First-principles data

| formula | symmetry | method | result |
|---|---|---|---|
| monoclinic MgBi₄S₇ | Cm | r2SCAN+rVV10 | spontaneous electric polarisation (Ps) 0.9 μC/cm2; upper limit of the energy barrier to polarisation reversal 14.0 meV per atom; potential-well depth of the polar phase (upper limit) -13.7 meV per atom; total-energy difference E(nonpolar reference) − E(polar) -13.7 meV per atom |
| AgInS2 | R3m | r²SCAN | spontaneous electric polarisation (Ps) 17.0 μC/cm2; upper limit of the energy barrier to polarisation reversal 75.2 meV per atom; potential-well depth of the polar phase (upper limit) -16.5 meV per atom; ideal polarisation reversal field (upper limit) 111 MV/cm; total-energy difference E(nonpolar reference) − E(polar) -16.5 meV per atom |
| orthorhombic antimony(III) oxide (Sb₂O₃) | Iba2 | LDA, at 0 K, by one route | spontaneous electric polarisation (Ps) 5.0 μC/cm2 |